{"compound": "VUCsCl6", "space_group": "P312", "method": "HSE", "max abs(m) in U atomic spheres [μB]": 2.70, "max abs(m) in V atomic spheres [μB]": 2.50}